Compound, Space group, Theory, Result
Pb2SeTe, Fd-3m, MACE-MPA-0 (machine-learned potential), unit cell volume (64 atoms) 2097 Å³; volume per atom 32.77 Å³
WMoTe₄, "Cc, no. 9", rev-vdW-DF2, volume of the conventional unit cell (24 atoms) 614.0 Å³
NaOCN, R3m, r2SCAN, "conventional cell volume (hexagonal axes, 12 atoms) 167.2 Å³"
Co₇Pd, "Imm2, no. 44", EAM (force field), cell volume V 186.8 Å³; number of atoms in the cell 16
InGaAl₆P₄As₄, "Imm2, no. 44", MS-PBEl, volume of the conventional unit cell 724.5 Å³; number of formula units Z 2; volume per atom 22.64 Å³
ZnCdW2O8, P2, PBE, unit cell volume (12 atoms) 148.1 Å³
Ba₃SiO₄I₂, "P-1, no. 2", PBE, volume of the unit cell (Z = 2) 547.8 Å³; volume per atom 27.39 Å³
Ta₃TiCo₁₂, "Immm, no. 71", EAM (force field), unit cell volume (32 atoms) 397.6 Å³
EuZr₄(PO₄)₆, "R-3, no. 148", r2SCAN, "cell volume V (hexagonal axes, Z = 3) 1550 Å³"
K₈SrCaW₄ReO₂₀(AsO₄), "R3, no. 146", HSE06, "conventional cell volume (hexagonal axes, 120 atoms) 2070 Å³; volume per atom 17.25 Å³"
RbLaTiO₄, "I4mm, no. 107", PBEsol, cell volume V (Z = 2) 227.0 Å³; volume per atom 16.21 Å³
Sc2Se3, Immm, PBEsol, unit cell volume (Z = 2) 234.3 Å³; volume per atom 23.43 Å³